Q: What does r²SCAN give for TlCuAsO4 (space group C2/c)?
A: The specific heat capacity at constant volume c_V (T = 298 K) is 0.331 J/g·K.

Task: estimate the r²SCAN result for KSrVO4 (space group P212121).
Answer: specific heat capacity at constant volume c_V (T = 298 K) 0.569 J/g·K

Task: estimate the r²SCAN result for ErMoO4Cl (space group C2/m).
Answer: specific heat capacity at constant volume c_V (T = 298 K) 0.378 J/g·K

Q: What does r²SCAN give for Li2MoO3(TeO3) (space group P21/c)?
A: The specific heat capacity at constant volume c_V (T = 298 K) is 0.558 J/g·K.